DFT (r2SCAN) predicts that SrTi3Ag5 (Pmma, orthorhombic) has a density ρ of 7.04 g cm⁻³, an energy above the convex hull of competing phases of 27 meV/atom, a cohesive energy of 3.46 eV atom⁻¹ and a total DOS at the Fermi energy of 0.32 per eV per atom. DFT (r2SCAN) predicts that CoTi4S8 (C2/m, monoclinic) has a B0 of 64 GPa. AM05 predicts that NaGeO6I (P312, trigonal) (biaxially strained by -3% in the (0001) plane) (remark: without LO-TO splitting) has a highest Γ-point phonon frequency of 717 cm^-1. DFT (r2SCAN) gives FeNiP (P-62m, hexagonal) a density of states at the Fermi energy of 0.42 per eV per atom. r2SCAN+rVV10 gives BaSrPtGe (R3m) a reflectivity at 450 nm of 31 %, a reflectivity at 550 nm of 45 %, a reflectivity at 633 nm of 55 % and a reflectivity at 650 nm of 56 %. DFT (r2SCAN) gives Hf8Pd3Ag (P4/mmm, tetragonal) a density of states at the Fermi energy of 0.54 per eV per atom. hybrid DFT (HSE06) gives O vacancy in Ca2ZnO3 (Cmc21) (site 4a at 0 0.37 0.05) (remark: further charges may be stable) an ε(2+/+) − Ev of 2.45 eV, an Ec − ε(2+/+) of 1.62 eV, an ε(+/0) − Ev of 2.55 eV and an Ec − ε(+/0) of 1.52 eV. DFT (r2SCAN) predicts that Ca2NiPt3Sb4 (P-4m2, tetragonal) has an ε″ (interband, 3 eV) of 9.2 and an ε″ (interband, 5 eV) of 8.0. r2SCAN+U shifted to the HSE06 gap gives ZnVMoO4 (C2/c) a calculated optical absorption onset relative to Eg of 0.50 eV, a photon energy hν at the 10 per micron onset of direct absorption of 2.78 eV, an α_direct at λ = 589 nm of 0.00 per μm and a maximum theoretical PV efficiency for a 0.5-micrometer-thick absorber (direct absorption only) of 9.2 %. DFT (r2SCAN) predicts that SrMg9Zn3 (C2/m, monoclinic) has a spectral extent of optical hyperbolicity of 0.00 eV and a mean ε2 over 800–2500 nm (interband only, no Drude term) of 63. DFT (LDA) gives AgZr2Al (P4/mmm) a formation energy of -0.33 eV atom⁻¹. r2SCAN+rVV10, for its lowest face gives Mg2Rh (I4/mmm, tetragonal) a surface energy of 0.70 J m-2 and a work function of 3.24 eV.